At the r²SCAN with HSE06 band edges level, As vacancy in SrAs2O6 (P-31m) (in the growth that favours it most) shows a formation energy at the VBM for charge state +1 of 6.71 eV, a formation energy at the VBM for charge state 0 of 8.11 eV, a formation energy at the VBM for charge state -1 of 10.70 eV, a formation energy at the VBM for charge state -2 of 14.52 eV and a formation energy at the VBM for charge state -3 of 18.45 eV.
At the r²SCAN with HSE06 band edges level, Mg on Ga's site in α-GaPO4 (P3121) (in the growth that favours it most) (remark: further charges may be stable) shows a formation energy at the VBM for charge state 0 of 1.73 eV and a formation energy at the VBM for charge state -1 of 3.97 eV.
At the r²SCAN+rVV10 with HSE06 band edges level, a V_{S} center in KNdS₂ (R3̄m) (under the most favorable growth conditions for the defect) (remark: further charges may be stable) shows a formation energy at the VBM for charge state +2 of -3.51 eV, a formation energy at the VBM for charge state +1 of -1.62 eV and a formation energy at the VBM for charge state 0 of 1.30 eV.
According to r²SCAN with HSE06 band edges, C vacancy in 24R-SiC (R3m) (site 3a at 0 0 0.24, in the growth that favours it most) has a formation energy at the VBM for charge state +2 of 0.81 eV, a formation energy at the VBM for charge state +1 of 2.30 eV, a formation energy at the VBM for charge state 0 of 4.10 eV, a formation energy at the VBM for charge state -1 of 7.00 eV and a formation energy at the VBM for charge state -2 of 10.06 eV.
At the r²SCAN with HSE06 band edges level, a Ta_{Mo} center in rubidium molybdenyl iodate (Pna2₁) (host decomposition products as atomic reservoirs) shows a formation energy at the VBM for charge state +1 of 0.33 eV, a formation energy at the VBM for charge state 0 of 1.51 eV and a formation energy at the VBM for charge state -1 of 2.98 eV.
According to r²SCAN with HSE06 band edges, a Zr_{Ho} center in holmium aluminum borate (R32) (under the most favorable growth conditions for the defect) has a formation energy at the VBM for charge state +1 of -3.30 eV, a formation energy at the VBM for charge state 0 of 1.42 eV, a formation energy at the VBM for charge state -1 of 7.67 eV, a formation energy at the VBM for charge state -2 of 14.44 eV and a formation energy at the VBM for charge state -3 of 21.80 eV.
At the r²SCAN with HSE06 band edges level, Mg on Sc's site in SrCuScS3 (Cmcm) (in the growth that favours it most) shows a formation energy at the VBM for charge state 0 of 0.92 eV and a formation energy at the VBM for charge state -1 of 0.95 eV.
At the r²SCAN with HSE06 band edges level, a S_{Cl} center in CdCl₈Na₆ (Fm3̄m) (Wyckoff 24e, fractional coordinates (0.24, 0, 0), defect formation energy minimized over allowed chemical potentials) shows a formation energy at the VBM for charge state +3 of -1.05 eV, a formation energy at the VBM for charge state +2 of -0.45 eV, a formation energy at the VBM for charge state +1 of 0.39 eV, a formation energy at the VBM for charge state 0 of 1.98 eV and a formation energy at the VBM for charge state -1 of 4.52 eV.
According to r²SCAN with HSE06 band edges, a Caᵢ center in AsCaCu (P6₃/mmc) (under the most favorable growth conditions for the defect) (remark: further charges may be stable) has a formation energy at the VBM for charge state +2 of 4.58 eV, a formation energy at the VBM for charge state +1 of 4.81 eV and a formation energy at the VBM for charge state 0 of 5.27 eV.
According to r²SCAN with HSE06 band edges, N on P's site in RuP3 (P-1) (site 2i at 0.16 0.78 0.34, in the growth that favours it most) has a formation energy at the VBM for charge state 0 of 2.08 eV, a formation energy at the VBM for charge state -1 of 3.49 eV and a formation energy at the VBM for charge state -2 of 5.62 eV.
At the r²SCAN with HSE06 band edges level, a F_{O} center in anorthite (CAS2) (P1̄) (2i site, fractional coordinates 0.01, 0.07, 0.33, growth regime where this defect forms most readily) shows a formation energy at the VBM for charge state +1 of -2.91 eV, a formation energy at the VBM for charge state 0 of 2.64 eV and a formation energy at the VBM for charge state -1 of 6.58 eV.
At the r²SCAN+rVV10 with HSE06 band edges level, an Y_{Th} center in thorium nitride bromide (P4/nmm) (under the most favorable growth conditions for the defect) (remark: further charges may be stable) shows a formation energy at the VBM for charge state +3 of -1.29 eV, a formation energy at the VBM for charge state +2 of -0.21 eV, a formation energy at the VBM for charge state +1 of 1.43 eV and a formation energy at the VBM for charge state -1 of 2.23 eV.
At the r²SCAN with HSE06 band edges level, a N_{Ga} center in Al₇GaN₈ (Cm) (under the most favorable growth conditions for the defect) shows a formation energy at the VBM for charge state +2 of 5.70 eV, a formation energy at the VBM for charge state +1 of 6.91 eV, a formation energy at the VBM for charge state 0 of 9.21 eV, a formation energy at the VBM for charge state -1 of 12.07 eV, a formation energy at the VBM for charge state -3 of 19.60 eV and a formation energy at the VBM for charge state -4 of 24.97 eV.
At the r²SCAN+rVV10 with HSE06 band edges level, a V_{Te} center in BaS₃Te (Pnma) (under the most favorable growth conditions for the defect) shows a formation energy at the VBM for charge state +2 of -0.41 eV, a formation energy at the VBM for charge state +1 of -0.02 eV, a formation energy at the VBM for charge state 0 of 0.76 eV, a formation energy at the VBM for charge state -1 of 3.26 eV, a formation energy at the VBM for charge state -2 of 4.60 eV and a formation energy at the VBM for charge state -3 of 7.13 eV.
According to r²SCAN with HSE06 band edges, a V_{Al} center in cuprous aluminum tetrachloride (P4̄2c) (under the most favorable growth conditions for the defect) has a formation energy at the VBM for charge state -3 of 9.29 eV.
According to r²SCAN+rVV10 with HSE06 band edges, a La_{Sr} center in rock salt strontium telluride (under the most favorable growth conditions for the defect) (remark: further charges may be stable) has a formation energy at the VBM for charge state +1 of -1.80 eV.
According to r²SCAN with HSE06 band edges, an Al_{B} center in boron oxide-II (under the most favorable growth conditions for the defect) has a formation energy at the VBM for charge state 0 of 1.69 eV, a formation energy at the VBM for charge state -3 of 24.31 eV and a formation energy at the VBM for charge state -4 of 30.62 eV.
At the r²SCAN+rVV10 with HSE06 band edges level, a V_{N} center in boron nitride (P6₃/mmc) (under the most favorable growth conditions for the defect) (remark: The perfect crystal gains by a distortion that a defect or a carrier set off in another calculation, so it is probably unstable at 0 K, and these numbers are for the undistorted form; From another starting structure this defect rearranged the whole cell, so a lower form exists, its energies are upper limits, and its levels may be wrong) shows a formation energy at the VBM for charge state +1 of 2.54 eV, a formation energy at the VBM for charge state 0 of 5.35 eV and a formation energy at the VBM for charge state -1 of 9.33 eV.
At the r²SCAN with HSE06 band edges level, Cr on Sc's site in K4Er3ScO8 (R-3m) (in the growth that favours it most) shows a formation energy at the VBM for charge state +3 of -2.77 eV, a formation energy at the VBM for charge state +2 of -2.16 eV, a formation energy at the VBM for charge state +1 of -1.10 eV, a formation energy at the VBM for charge state 0 of 0.63 eV, a formation energy at the VBM for charge state -1 of 5.09 eV and a formation energy at the VBM for charge state -2 of 10.58 eV.
According to r²SCAN with HSE06 band edges, Mg on Sc's site in BaCuScS3 (Cmcm) (in the growth that favours it most) has a formation energy at the VBM for charge state 0 of 0.71 eV and a formation energy at the VBM for charge state -1 of 0.74 eV.
According to r²SCAN with HSE06 band edges, a Ge_{Sb} center in half-Heusler RuSbTa (under the most favorable growth conditions for the defect) has a formation energy at the VBM for charge state 0 of 1.04 eV and a formation energy at the VBM for charge state -1 of 1.05 eV.
According to r²SCAN+rVV10 with HSE06 band edges, interstitial H in InSbSe (Pm) (in the growth that favours it most) has a formation energy at the VBM for charge state +1 of 0.94 eV, a formation energy at the VBM for charge state 0 of 1.89 eV and a formation energy at the VBM for charge state -1 of 2.41 eV.
According to r²SCAN with HSE06 band edges, Er on Cu's site in Cu2ScGaO4 (P-3m1) (in the growth that favours it most) (remark: further charges may be stable) has a formation energy at the VBM for charge state +2 of 1.68 eV, a formation energy at the VBM for charge state +1 of 3.97 eV and a formation energy at the VBM for charge state 0 of 6.44 eV.
According to r²SCAN with HSE06 band edges, a V_{N} center in GaLa₂N₃ (C2/c) (Wyckoff position 4e at (0, 0.6, 0.25), chemical potentials fixed by the host's decomposition products) (remark: further charges may be stable) has a formation energy at the VBM for charge state +3 of -2.73 eV, a formation energy at the VBM for charge state +2 of -1.75 eV, a formation energy at the VBM for charge state +1 of -0.96 eV, a formation energy at the VBM for charge state 0 of 1.34 eV and a formation energy at the VBM for charge state -1 of 4.14 eV.